DFT results

crystal  symmetry  case  functional  remark  result
hexagonal TbMn$_{6}$Ge$_{6}$  P6/mmm  -  r2SCAN  -  Tb 5d partial density of states at the Fermi level per eV per Tb atom 0.25; Mn 3d partial density of states at the Fermi level per eV per Mn atom 0.39; Ge 4s partial density of states at the Fermi level per eV per Ge atom 0.008; Ge 4p partial density of states at the Fermi level per eV per Ge atom 0.10
tetragonal Y$_{2}$Hf$_{2}$O$_{5}$Se$_{2}$  I4/mmm  N$_\text{Se}$  r²SCAN with HSE06 band edges  further charges may be stable  ZPL position for electron capture by a center of charge 0 2.36 eV; Franck–Condon relaxation energy on electron trapping by the 0 charge state 0.79 eV; avg. phonon energy (e⁻ capture at q = 0) 44 meV; lower limit of the Huang-Rhys parameter for electron capture at q = 0 18.1; classical electron capture barrier for charge state 0 0.77 eV; emission peak energy for radiative electron capture in charge state 0 1.57 eV